Simulation summary

We ran HSE06 on Cs3Tl3CrBr8 (space group C2/m) and found that its magnitude of the largest Cr magnetic moment within atomic spheres is 3.61 μB.
When Ti2Nb2WRu3 (space group P4/mmm) is calculated with PBEsol, the DOS within ~0.4 eV of EF is 0.852 states/eV per atom and the energy per atom referenced to the P4mm-ordered phase with 17% unlike pairs is 67.11 meV atom⁻¹.
We ran r2SCAN+rVV10 on a film of YCrO3(001) on trigonal Si3N4(10-10) and found that its work of separation is 4.35 J/m², its closest atomic contact across the interface is 1.67 angstrom and its dipole-induced potential shift at the interface is -3.48 eV.
We ran r2SCAN on the Ti4N (201) surface (space group Cmmm) (outermost layer Ti, subsurface Ti2N) and found that its E_vac − EF is 4.2 eV.
We ran r2SCAN+U+rVV10 on RbLiCoBr4 (space group P2_1/m) and found that its energy separation to the next valence band of the same spin is 0.30 eV.
When a La_Hf-In_Hf pair in baddeleyite-type hafnium(IV) oxide is calculated with HSE06, the complex binding energy (In_Hf (q = -1) + La_Hf (q = -1) → (In_Hf–La_Hf) (q = -2), energy released on pairing) is -0.09 eV.
When Hf6Si2BC (space group C2/m) is calculated with PET-OMat-S (machine-learned potential) (remark: without LO-TO splitting), the top zone-centre optical mode is 611 cm^-1.
When Zr4Ni4AlGaSb2 (space group I-4) is calculated with SCAN (remark: doubtful: it includes the strain energy of another functional's geometry), the formation enthalpy is -0.8 eV atom⁻¹.